DFT results

1. Cu2CdSnTe2Se2 (Fmm2): r²SCAN+rVV10 CV at 50 K 88.0 J/(mol K), CV at 100 K 150.4 J/(mol K), CV at 200 K 184.8 J/(mol K), CV at 298 K 192.8 J/(mol K), CV at 600 K 197.6 J/(mol K), CV at 1000 K 199.2 J/(mol K)
2. Zr₃Fe₂Co (Cmmm): r2SCAN meta-GGA convex hull distance ΔE_hull 78 meV atom⁻¹, cohesive energy per atom 5.32 eV atom⁻¹, N(EF) 0.65 per eV per atom, bare Sommerfeld coefficient 9.12 mJ/(mol K²), theoretical density 7.50 g/cm³
3. Co₂AlGe₂ (P3m1): r²SCAN+rVV10, harmonic, at constant volume Cv (r2SCAN, harmonic, T = 298 K) 112.5 J/(mol K)
4. Hf₃Au₂In₃ (P-62m): r2SCAN meta-GGA convex hull distance ΔE_hull 62 meV atom⁻¹, cohesive energy per atom 4.53 eV atom⁻¹, N(EF) 0.56 per eV per atom, bare Sommerfeld coefficient 10.48 mJ/(mol K²), theoretical density 12.75 g/cm³, formation energy with SOC -0.409 eV atom⁻¹
5. CaMg2VF8 (Cmmm): r²SCAN+U S_vib(50 K) 13 J/(mol K), S_vib(100 K) 60 J/(mol K), S_vib(200 K) 169 J/(mol K), S_vib(298 K) 260 J/(mol K), S_vib(600 K) 450 J/(mol K), S_vib(1000 K) 598 J/(mol K)
6. BeAl31As32 (P-43m): r²SCAN, quasi-harmonic to first order, at constant pressure, with the electrons' part, if any CP (r²SCAN, T = 300 K) 1414 J/(mol K)
7. Ti₆Sb₂S (P-62m): r2SCAN meta-GGA convex hull distance ΔE_hull 27 meV atom⁻¹, cohesive energy per atom 4.76 eV atom⁻¹, N(EF) 0.89 per eV per atom, bare Sommerfeld coefficient 18.81 mJ/(mol K²), theoretical density 6.07 g/cm³, formation energy with SOC -0.743 eV atom⁻¹
8. amorphous S-Ge-Te (32 at.% Ge and 20 at.% Te, balance S): r²SCAN+rVV10 (remark: a learned potential made the glass) vibrational entropy S_vib at 300 K 4.20 k_B per atom, zero-point energy per atom 36.3 meV atom⁻¹
9. AuTl2 (I4/mcm): r2SCAN meta-GGA convex hull distance ΔE_hull 21 meV atom⁻¹, cohesive energy per atom 2.57 eV atom⁻¹, N(EF) 0.34 per eV per atom, bare Sommerfeld coefficient 2.40 mJ/(mol K²), theoretical density 13.1 g/cm³, formation energy with SOC -0.005 eV atom⁻¹
10. AgIn2: r2SCAN meta-GGA volume change vs. the unreacted elements -3.84 %, heat of formation -12.63 kJ/mol, reaction energy for formation from competing phases -4.8 kJ/mol, E 51.0 GPa, bulk modulus B 61 GPa, shear modulus 19 GPa
11. Y₂Au₄In₃ (P-3m1): r2SCAN meta-GGA convex hull distance ΔE_hull 74 meV atom⁻¹, cohesive energy per atom 3.87 eV atom⁻¹, N(EF) 0.37 per eV per atom, bare Sommerfeld coefficient 7.92 mJ/(mol K²), theoretical density 11.15 g/cm³, formation energy with SOC -0.642 eV atom⁻¹
12. CaPd3 (Pm-3m): r2SCAN meta-GGA convex hull distance ΔE_hull 49 meV atom⁻¹, cohesive energy per atom 4.12 eV atom⁻¹, N(EF) 0.72 per eV per atom, bare Sommerfeld coefficient 6.84 mJ/(mol K²), theoretical density 8.74 g/cm³
13. ordered Ge₀.₇₅Sn₀.₂₅O₂ (Pmmm): r2SCAN meta-GGA lowest optical phonon frequency at Γ (imaginary shown as negative) 103.4 cm⁻¹, coefficient of linear expansion at 300 K averaged over the three principal axes 4.566 10⁻⁶/K, macroscopic Grüneisen parameter at 300 K 1.108, Cp (300 K) 52.62 J/(mol K), absolute entropy at 298.15 K 44.91 J/(mol K)
14. Rb2Hg2PdBr8 (C2/m): r²SCAN+rVV10 S_vib(50 K) 168 J/(mol K), S_vib(100 K) 332 J/(mol K), S_vib(200 K) 533 J/(mol K), S_vib(298 K) 658 J/(mol K), S_vib(600 K) 881 J/(mol K), S_vib(1000 K) 1046 J/(mol K)
15. IrPt (P4/nmm): r2SCAN meta-GGA lowest optical phonon frequency at Γ (imaginary shown as negative) 85.40 cm⁻¹, coefficient of linear expansion at 300 K averaged over the three principal axes 7.456 10⁻⁶/K, macroscopic Grüneisen parameter at 300 K 2.529, Cp (300 K) 50.46 J/(mol K), absolute entropy at 298.15 K 76.64 J/(mol K)
16. MnGa₃ (Pnma): r2SCAN meta-GGA convex hull distance ΔE_hull 77 meV atom⁻¹, cohesive energy per atom 3.01 eV atom⁻¹, N(EF) 0.32 per eV per atom, bare Sommerfeld coefficient 3.04 mJ/(mol K²), theoretical density 6.92 g/cm³